First-principles data

Within r²SCAN, Pa (I4/mmm) is found to have a unit cell volume (2 atoms) of 48.96 Å³.